Computed values

r²SCAN gives HfP2 in Pnma an rms vibrational amplitude of Hf in the a direction at 298 K of 0.059 Å, a u_rms(Hf) along b at 298 K of 0.058 Å, an rms thermal displacement of Hf atoms parallel to c at 298 K of 0.057 Å, an rms vibrational amplitude of P in the a direction at 298 K of 0.070 Å, a u_rms(P) along b at 298 K of 0.069 Å and an rms thermal displacement of P atoms parallel to c at 298 K of 0.064 Å. r²SCAN predicts that Sr2Pt6GeP in Pmmn has a mean imaginary part of the interband dielectric function from 800 to 2500 nm of 39. r2SCAN+U and HSE06 gives GaAl2VO6 in R3 (remark: signs depend on the cell's orientation) a piezoelectric stress constant (e11) of -0.64 C/m², a piezoelectric stress constant (e14) of 0.11 C/m², a piezoelectric stress constant (e15) of 0.61 C/m², a piezoelectric stress constant (e22) of -0.04 C/m², a piezoelectric stress constant (e31) of 0.31 C/m² and a piezoelectric stress constant (e33) of 0.90 C/m². HSE predicts that BeAl4S7 in C2 (temperature: 300) has a κL along the highest-κL direction (BTE, HSE06, 300 K) of 17.32 W/m·K, a mean lattice contribution to the thermal conductivity at 300 K with all elements monoisotopic (Boltzmann equation, HSE06) of 16.25 W/m·K, a relative contribution of four-phonon processes to the scattering of heat-carrying modes at 300 K, from the Boltzmann transport equation with HSE06 of 7.0 %, a κ-weighted median phonon MFP (HSE06, BTE, 300 K) of 139.8 nm, a κL along a at 300 K (HSE06, BTE) of 16.92 W/m·K and a phononic thermal conductivity κph parallel to the crystallographic b axis at 300 K from the BTE at the HSE06 level of 14.56 W/m·K. PBEsol, with HSE06's band energies predicts that SiC in P42/mnm (carriers: electrons) has a μn from full matrix elements, maximum over axes of 1800 cm²/(V s), a μn in the basal plane of a hexagonal, trigonal or tetragonal structure of 1800 cm²/(V s), a μe along c of 1400 cm²/(V s), an electron mobility weighted by the density-of-states effective mass to the power 3/2 of 720 cm²/(V s), an electron momentum relaxation time of 340 fs and a thermopower magnitude at an electron density of 10¹⁸ cm⁻³ from the same model of 360 μV K⁻¹. r2SCAN with spin–orbit coupling predicts that hole-type charge carriers in PtTi3S8 in R-3m (remark: The undoped crystal's own electrons and holes change the coefficient by 10 μV/K or more up to 10¹⁹ per cm³ at 600 K and up to 10²⁰ at 900 K, and the second set's often at heavier doping and lower temperature too. Those values hang on the gap, and on giving electrons and holes the same relaxation time. r2SCAN usually makes a gap too narrow. HSE06 gives these bands a gap of 0.74 eV) has a Seebeck coefficient at 900 K and a carrier concentration of 1e+18 cm⁻³ of 68 μV K⁻¹, a Seebeck coefficient at 900 K and a carrier concentration of 1e+19 cm⁻³ of 105 μV K⁻¹, a Seebeck coefficient at 900 K and a carrier concentration of 1e+20 cm⁻³ of 229 μV K⁻¹ and a Seebeck coefficient at 900 K and a carrier concentration of 1e+21 cm⁻³ of 134 μV K⁻¹. HSE gives V3SIBr6 in Cm a largest sphere-integrated V moment magnitude of 1.83 Bohr magnetons. r²SCAN gives Mg2CuSi in Amm2 a mean imaginary part of the interband dielectric function from 800 to 2500 nm of 18. HSE06 with spin–orbit coupling gives holes in CuPtPS2 in Cmc21 a maximum power factor divided by relaxation time at 300 K of 3.4 ×10¹⁰ W/(m K² s), a maximum power factor divided by relaxation time at 600 K of 8.5 ×10¹⁰ W/(m K² s) and a maximum power factor divided by relaxation time at 900 K of 15 ×10¹⁰ W/(m K² s). r2SCAN+rVV10 gives beta-PbTeO3 a r2SCAN Boltzmann-transport lattice thermal conductivity κl along the best-conducting direction at 300 K of 1.00 W/m·K. r2SCAN+rVV10 predicts that Mg3CdTe4 in P-43m has a per-axis rms displacement of Mg atoms from equilibrium at 0 K of 0.064 Å, a per-axis rms displacement of Cd atoms from equilibrium at 0 K of 0.049 Å and a per-axis rms displacement of Te atoms from equilibrium at 0 K of 0.044 Å. r²SCAN gives Cu2CdO4 in I4_1/a an energy above the convex hull of 0.0 meV per atom, an energy of cohesion of 3.76 eV/atom and a ρ of 6.76 g/cm³. r²SCAN gives a dilute B dopant on a Si site in hexagonal Ti5Si3 (remark: with a chemical potential of -2.13 eV for the replaced atom) an impurity solution energy relative to its pure element of -0.92 eV. r²SCAN gives Dy4RhIn in F-43m an electron population outside the atomic regions per formula unit of 0.04. r²SCAN gives SrCa2PdPt8 in R-3m a density of states at the Fermi energy of 0.59 per eV per atom. GGA-PBEsol gives Sr3Ag2Zn2Sb4 in P-3m1 a mean atomic volume of 27.2 A^3/atom.